Computed values

tetragonal SrGeN2 (No. 122)
functional: r2SCAN shifted to the HSE06 gap
static index of refraction (electronic only): 2.23
electronic contribution to the dielectric constant: 4.98
n at 589 nm: 2.30
optical birefringence (λ → ∞): 0.110
birefringence Δn at 589 nm: 0.115
V-number: 25

monoclinic calcium cobalt tantalum oxide (Ca2CoTaO6) (No. 11)
functional: r2SCAN+U shifted to the HSE06 gap
static index of refraction (electronic only): 2.18
electronic contribution to the dielectric constant: 4.75
n at 589 nm: 2.29
optical birefringence (λ → ∞): 0.172
birefringence Δn at 589 nm: 0.265
V-number: 12

trigonal lead magnesium tantalum oxide (Pb3MgTa2O9) (No. 164)
functional: r2SCAN shifted to the HSE06 gap + SOC
static index of refraction (electronic only): 2.46
electronic contribution to the dielectric constant: 6.03
n at 589 nm: 2.58
optical birefringence (λ → ∞): 0.009
birefringence Δn at 589 nm: 0.012
V-number: 16
measured: Pb3MgTa2O9 (cubic perovskite, Pm-3m): refractive index 2.475 (single crystal)

trigonal barium calcium iron oxide (BaCaFe4O8) (No. 162)
functional: r2SCAN+U shifted to the HSE06 gap
static index of refraction (electronic only): 1.99
electronic contribution to the dielectric constant: 3.94
n at 589 nm: 2.05
optical birefringence (λ → ∞): 0.028
birefringence Δn at 589 nm: 0.036
V-number: 22

trigonal cesium thallium mercury bromide (CsTlHgBr6) (No. 149)
functional: r2SCAN+rVV10 shifted to the HSE06 gap
static index of refraction (electronic only): 1.92
electronic contribution to the dielectric constant: 3.69
n at 589 nm: 2.02
optical birefringence (λ → ∞): 0.022
birefringence Δn at 589 nm: 0.039
photon energy at which the direct absorption coefficient reaches 1 μm⁻¹: 2.81 eV

orthorhombic calcium titanium oxide (Ca2TiO4) (No. 70)
functional: r2SCAN shifted to the HSE06 gap
static index of refraction (electronic only): 1.85
electronic contribution to the dielectric constant: 3.42
n at 589 nm: 1.88
optical birefringence (λ → ∞): 0.075
birefringence Δn at 589 nm: 0.082
V-number: 38

rhombohedral rubidium potassium gold antimonide (Rb2KAu3Sb2) (No. 166)
functional: r2SCAN+rVV10 shifted to the HSE06 gap
static index of refraction (electronic only): 3.02
electronic contribution to the dielectric constant: 9.14
n at 589 nm: 4.27
optical birefringence (λ → ∞): 0.027
birefringence Δn at 589 nm: 0.041
photon energy at which the direct absorption coefficient reaches 1 μm⁻¹: 1.80 eV